Computed values

Formula & Symmetry & Functional & Average Mg Bader charge [e] & Average In Bader charge [e] & Average Al Bader charge [e] \\
\hline
ordered MgIn$_{0.5}$Al$_{0.5}$ & P4/mmm & DFT (r2SCAN) & 1.46 & -1.24 & -1.67 \\